Calculations on MnCo2CuInSi in P4/nmm with DFT-r2SCAN (remark: the magnetic order is undecided) yield a magnetic moment of 6.2 μB/formula unit.
Calculations on MgBe2P2 in P-3m1 with r2SCAN+rVV10 yield a magnetic moment of 0.00 μB/formula unit.